Simulation summary

r2SCAN+rVV10 gives TaRu(111) [P4/mmm]/AlN(10-10) [P63mc], coincidence cell 2 (remark: this method failed a lab check: work of separation) an ideal work of separation (W_sep) of 2.86 J m⁻².